{"compound": "LaRuCoB₂", "space_group": "I4̄m2, no. 119", "method": "optPBE-vdW", "unit-cell volume (Z = 2) [Å³]": 147.7}
{"compound": "Ga₂AsBr", "space_group": "R3m, no. 160", "method": "rev-vdW-DF2", "unit cell volume (hexagonal axes, Z = 3) [Å³]": 339.3}
{"compound": "Zr₂SnPtS₈", "space_group": "C2/m, no. 12", "method": "GFN1-xTB (tight binding)", "remark": "doubtful: it relaxed to a cell whose proportions differ from the given one's by over 8%", "conventional cell volume (24 atoms) [Å³]": 456.8, "volume per atom [Å³]": 19.03}
{"compound": "CoCrSi2", "space_group": "P21", "method": "PET-OMat-S (machine-learned potential)", "volume of the unit cell (Z = 2) [Å³]": 92.69}
{"compound": "Zn₄SSe₂Te", "space_group": "Cm, no. 8", "method": "PBEsol", "unit cell volume [Å³]": 364.7, "number of formula units Z": 2}
{"compound": "KCr(C₂O₄)₂·2H₂O", "space_group": "C2/m, no. 12", "method": "r2SCAN+U", "unit cell volume [Å³]": 468.8, "number of atoms in the cell": 40}
{"compound": "SnGeS₄", "space_group": "Cmmm, no. 65", "method": "HSEsol", "unit cell volume [Å³]": 251.2, "number of formula units Z": 2}
{"compound": "Pd3Ni", "space_group": "I4/mmm", "method": "PET-OMat-S (machine-learned potential)", "unit-cell volume [Å³]": 114.3, "number of formula units Z": 2, "volume per atom [Å³]": 14.29}
{"compound": "hexagonal close-packed Ti", "method": "LDA", "unit-cell volume (2 atoms) [Å³]": 32.16}
{"compound": "FeCoSi2", "space_group": "P21", "method": "PBEsol", "conventional cell volume [Å³]": 85.36, "number of atoms in the cell": 8}
{"compound": "Bi2CrS4", "space_group": "C2/m", "method": "r2SCAN", "conventional cell volume [Å³]": 657.7, "number of atoms in the cell": 28}
{"compound": "Mn₃PtS₈", "space_group": "R3̄m, no. 166", "method": "r2SCAN+rVV10", "unit cell volume (hexagonal axes, 36 atoms) [Å³]": 681.5}
{"compound": "V₂O₅", "space_group": "P4̄m2, no. 115", "method": "r2SCAN", "unit-cell volume [Å³]": 175.8, "number of atoms in the cell": 14}
{"compound": "Rb₄OsO₄", "space_group": "I4/m, no. 87", "method": "r2SCAN", "cell volume (18 atoms) [Å³]": 374.4}
{"compound": "TaWV2C4", "space_group": "P2/m", "method": "HSE06", "volume of the conventional unit cell [Å³]": 77.50, "number of formula units Z": 1}
{"compound": "Si3NbC4", "space_group": "Cmmm", "method": "PET-OMat-S (machine-learned potential)", "volume of the unit cell (Z = 2) [Å³]": 149.7}
{"compound": "Ba₃Lu₂Bi₂O₁₁", "space_group": "R3̄m, no. 166", "method": "r2SCANh", "volume of the unit cell (hexagonal axes, 54 atoms) [Å³]": 1018, "volume per atom [Å³]": 18.85}
{"compound": "pilsenite (Bi4Te3)", "space_group": "R-3m", "method": "LDA", "volume of the conventional unit cell (hexagonal axes, 21 atoms) [Å³]": 694.9}
{"compound": "magnesite (MgCO3)", "space_group": "R-3c", "method": "r2SCAN+rVV10", "cell volume (hexagonal axes) [Å³]": 275.2, "number of atoms in the cell": 30}
{"compound": "MgCdO₂", "space_group": "I4̄2d, no. 122", "method": "r2SCAN", "cell volume [Å³]": 221.4, "number of formula units Z": 4}
{"compound": "fluorite-type BaCl₂", "method": "PBEsol", "cell volume [Å³]": 376.9, "number of atoms in the cell": 12, "volume per atom [Å³]": 31.41}
{"compound": "Nb₂TiTa₂C₅", "space_group": "R3m, no. 160", "method": "PBEsol", "volume of the unit cell (hexagonal axes, 30 atoms) [Å³]": 323.6, "volume per atom [Å³]": 10.79}
{"compound": "palmierite-type Ba₃Nb₂O₈", "space_group": "R3̄m, no. 166", "method": "r2SCAN", "conventional cell volume (hexagonal axes) [Å³]": 679.8, "number of atoms in the cell": 39}
{"compound": "Y₂O₂S", "space_group": "P6₃/mmc, no. 194", "method": "r2SCAN", "unit-cell volume (Z = 4) [Å³]": 329.6}